First-principles data

When trigonal TiVSiC$_3$ [P3m1, No. 156] is calculated with MS2, the calculated E$_g$ is 0.0 eV.
We ran HSE on an apatite-type V$_3$Ba$_5$O$_{12}$F(10-11) slab (terminated by a half-occupied layer of O, with Ba, a half-occupied layer of O and O beneath, from the bulk band edges) and found that its surface ionization potential (IP) is 6.7 eV.
When tetragonal Bi$_2$Pd$_4$Hf$_3$Sb$_2$ [I-42m, No. 121] is calculated with HSE, the calculated minimum vertical gap between the valence and conduction bands is 1.20 eV, the calculated E$_g$ (with SOC) is 0.46 eV and the calculated SOC-corrected minimum direct gap is 1.15 eV.
We ran r²SCAN+U on an orthorhombic FeBiO$_3$(100) slab and found that its surface energy γ is 0.8 J/m^2.